Calculated properties

[GFN1-xTB (tight binding)] monoclinic MoW₃S₆ (Pm): unit cell volume = 171.9 Å³, number of formula units Z = 1, volume per atom = 17.19 Å³
[r2SCAN+rVV10] Pd(NO3)2 (P21/c): unit-cell volume (Z = 2) = 211.0 Å³
[DFT (LDA)] CaCu5-type YCo₅: cell volume V = 76.74 Å³, number of atoms in the cell = 6
[PET-OMat-S (machine-learned potential)] monoclinic Ta₃Te₅Se (Cm): cell volume (18 atoms) = 460.7 Å³
[DFT-PBEsol] Ba2SrCaTa2O9 (P-3m1): cell volume V (Z = 1) = 213.8 Å³
[DFT-r2SCAN] cubic Sc₂IrCd (Fm3̄m): unit-cell volume = 299.2 Å³, number of formula units Z = 4
[PET-OMAD-S (machine-learned potential)] rhombohedral TaMoC₂ (R3̄m): unit cell volume (hexagonal axes) = 126.7 Å³, number of atoms in the cell = 12
[r2SCAN+U] orthorhombic MgCr₂O₂(PO₄)₂ (Fddd): conventional cell volume = 1230 Å³, number of formula units Z = 8, volume per atom = 10.25 Å³